crystal  symmetry  system  method  remark  result
RbFeTe2  C2/c  -  GAM  -  V/N 39 Å3/atom
YLu3Zr2P6  Amm2  +1.5% biaxial strain in the (010) plane, other dimensions held  r²SCAN  without LO-TO splitting  highest optical phonon frequency at Γ 344 cm⁻¹
Ag2BeSnS4  I-4  at 300 K  r²SCAN  -  a-axis lattice thermal conductivity of a single 100 nm grain 0.80 W m-1 K-1; lattice contribution to the thermal conductivity along b within one grain of size 100 nm 0.80 W m-1 K-1; c-axis lattice thermal conductivity of a single 100 nm grain 0.63 W m-1 K-1
Cs3K2OsO6  C2/m  -  r²SCAN  -  total DOS at the Fermi energy calculated with SOC 0.34 per eV per atom
Mg₂Rh₅GaP₂  No. 127  -  r²SCAN  -  R(450 nm) 48 %; R(550 nm) 51 %; R(633 nm) 52 %; R(650 nm) 52 %
Y₄GeO₈  No. 62  nitrogen dopant on an oxygen site (NO), Wyckoff site 4c, atomic coordinates 0.4, 0.25, 0.31  r2SCAN with HSE06 band edges  -  ZPL of the conduction-band-to-defect transition (initial charge state 0) 3.44 eV; relaxation energy for electron capture in charge state 0 1.24 eV; mean phonon energy of the q → q − 1 electron-capture transition with q = 0 57 meV; Huang–Rhys factor S (lower bound, electron capture, q = 0) 21.8; free-to-bound emission peak (radiative electron capture, initial q = 0) 2.21 eV
K₂AuCoO₄  No. 38  -  HSE06  -  V/N 19 Å3/atom
ordered Cd₀.₂₅Zn₀.₇₅Se  No. 38  -  r2SCAN+rVV10  -  isochoric specific heat capacity (298 K) 0.304 J/g·K
PbFCl-type NdSF  -  antisite sulfur on the fluorine sublattice (SF), at the chemical potential limit most favorable to the defect  r2SCAN with HSE06 band edges  further charges may be stable  defect formation energy at the valence band maximum (q = +1) 0.99 eV; defect formation energy at the valence band maximum (q = -1) 2.85 eV
La₆P₃TeSe₂  No. 12  -  r2SCAN+rVV10  -  width of the hyperbolic region 0.00 eV; ⟨ε2^inter⟩ (800–2500 nm) 4.4
CaAu₂Si₂  No. 139  -  PET-OMat-S (machine-learned potential)  -  lowest Γ-point phonon frequency excluding acoustic modes (imaginary reported as negative) 46.48 cm⁻¹
DyCu₂Al₅  No. 71  -  r²SCAN  4f moments left out  magnetic moment per atom 0.0 μB/atom
BaCu₂Sb₂  No. 129  -  r²SCAN  -  Ba 5p electron count per atom (filled states) 6.0; occupied Ba 5p band center relative to the Fermi level -13.56 eV; Cu 3d electron count per atom (filled states) 9.8; occupied Cu 3d band center relative to the Fermi level -2.95 eV; Sb 5s electron count per atom (filled states) 1.8; occupied Sb 5s band center relative to the Fermi level -9.40 eV
TiCo₇  No. 187  (0001)-plane biaxial strain: +1.5%  WC  doubtful  magnetic moment per atom 1.1 μB/atom
HfRu2Sb2  I4/mmm  -  r²SCAN  -  DOS near EF (about ±0.2 eV) 0.442 states/eV per atom
Zr5TaN6  C2/m  (001) surface, ending in 3 N over Zr2Ta  r²SCAN  -  electron work function 5.5 eV
SrGa₂Te₂Se₂  No. 66  -  HSEsol  -  calculated smallest direct gap 1.85 eV; density 5.16 g/cm³; formation energy with respect to competing phases 19 meV/atom
Ca2PtZn  P4/mmm  -  r²SCAN  -  distance between the nearest calcium and platinum atoms 3.01 Å; distance between the nearest calcium and zinc atoms 3.14 Å
ordered NiSb₁.₅As₀.₅  No. 6  -  r²SCAN  -  R(450 nm) 62 %; R(550 nm) 62 %; R(633 nm) 61 %; R(650 nm) 61 %
Nb3MoRu2  P4/mmm  +0.75% uniaxial strain along [001]  r²SCAN  -  reflectance at 589 nm 64.40 %; refractive index at 589 nm 4.426; k at 589 nm 4.505; refractive index at 193 nm 0.984; k at 193 nm 3.127
Sr₃Pd₃Zn  No. 63  -  r²SCAN  metallic, and in good metals electrons carry most of the heat  ratio of bulk to shear moduli (K/G) 2.28; speed of sound (longitudinal) 3.64 km/s; transverse acoustic velocity 1.92 km/s; vm 2.14 km/s; Debye temperature (ΘD) 218 K; minimum lattice thermal conductivity 0.49 W m-1 K-1
V₄Mo₃Ru  No. 123  -  r²SCAN  -  distance between the nearest vanadium and molybdenum atoms 2.63 Å; distance between the nearest vanadium and ruthenium atoms 2.63 Å
KGe₃As₃  No. 62  temperature: 300 K  r2SCAN+rVV10  -  median phonon mean free path for heat conduction 22 nm; median vg (heat carriers) 1.7 km/s; median relaxation time τ of the heat carriers 11 ps
LaYGa  No. 129  -  r²SCAN  -  La local moment 0.21 μB; Y local moment 0.27 μB; Ga local moment -0.10 μB